Crystal & Space group & System & Theory & Calculated min. direct gap [eV] & Hole effective mass m_h* harmonically averaged over directions [m0] & Energy difference ΔE with respect to the unstrained lattice [meV atom⁻¹] & Axial stress under uniaxial loading (tensile positive) [GPa] \\
\hline
KAuCdS2 & P2/c & +1% uniaxial strain along [100], other dimensions held & hybrid DFT (HSE06) & 3.451 & 0.929 & 0.123 & 0.317 \\